| Crystal | Space group | Method | Result |
|---|---|---|---|
| FeCoNi4Zn2C2 | I4/mmm, tetragonal | rMS-RPBEl | unit cell volume 208.1 Å³; number of atoms in the cell 20; volume per atom 10.41 Å³ |
| Ba3SrCu2As2O2 | Pm, monoclinic | PBEsol | cell volume 229.9 Å³; number of atoms in the cell 10 |
| CaLaPdAu | Amm2, orthorhombic | PBEsol | cell volume V (8 atoms) 196.2 Å³ |
| Nb5Sb | Cmmm, orthorhombic | LDA | unit cell volume 214.4 Å³; number of formula units Z 2 |
| Mg6GaAl | P4/mmm, tetragonal | r²SCAN | unit-cell volume 162.1 Å³; number of formula units Z 1 |
| PdAuCu2 | R3m, rhombohedral | PET-OMat-S (machine-learned potential) | conventional cell volume (hexagonal axes, Z = 3) 173.5 Å³; volume per atom 14.46 Å³ |
| Hf4Co7Ge6 | Im-3m, cubic | PET-OMat-S (machine-learned potential) | volume of the conventional unit cell 482.1 Å³; number of atoms in the cell 34; volume per atom 14.18 Å³ |
| Dy5Ga3O12 | Ia-3d, cubic | r²SCAN | cell volume V (160 atoms) 2062 Å³ |
| rock-salt TiC | Fm-3m, cubic | GFN1-xTB (tight binding) | volume of the conventional unit cell (8 atoms) 78.38 Å³ |
| Y2ZnIn | I4/mmm | r²SCAN | volume of the conventional unit cell 197.7 Å³; number of formula units Z 2 |
| NiZnSi6N6 | Fm-3m, cubic | PET-OMat-S (machine-learned potential) | cell volume V (56 atoms) 1624 Å³; volume per atom 29.00 Å³ |
| ZrNbF6 | Fm-3m | SevenNet-0 (machine-learned potential) | unit cell volume (Z = 4) 613.3 Å³ |
| HfTi3Ga2N2 | P3m1, trigonal | PBEsol | cell volume V (8 atoms) 106.5 Å³ |
| perovskite CsCaH3 | Pm-3m, cubic | r²SCAN | conventional cell volume 97.55 Å³; number of formula units Z 1; volume per atom 19.51 Å³ |
| Fe3Co4Pt5 | Pmmm, orthorhombic | PBE | unit-cell volume 160.3 Å³; number of formula units Z 1 |
| Al2P2Se6 | R3, rhombohedral | r²SCAN+rVV10 | volume of the unit cell (hexagonal axes) 683.4 Å³; number of formula units Z 3 |
| Ti2WAl2 | C2/m, monoclinic | PET-OMat-S (machine-learned potential) | conventional cell volume (10 atoms) 161.2 Å³ |
| Hf2Ta3NbC4 | C2 | PET-OMAD-S (machine-learned potential) | cell volume V 269.0 Å³; number of atoms in the cell 20 |
| AlSb3 | P3m1 | r²SCAN+rVV10 | unit cell volume 121.7 Å³; number of atoms in the cell 4 |
| Nd3HfSb5 | P63/mcm | r²SCAN+rVV10 | unit-cell volume 489.4 Å³; number of atoms in the cell 18 |
| ScSe2Br | P21/m, monoclinic | vdW-DF-cx | conventional cell volume (8 atoms) 195.4 Å³ |
| HfTi2Os | Fm-3m | r²SCAN | volume of the conventional unit cell (16 atoms) 267.5 Å³; volume per atom 16.72 Å³ |
| ZrSnO4 | Cmmm, orthorhombic | PET-OMAD-S (machine-learned potential) | unit cell volume (12 atoms) 149.8 Å³ |
| TiV3 | Cmcm, orthorhombic | PBEsol | unit cell volume (Z = 4) 221.2 Å³ |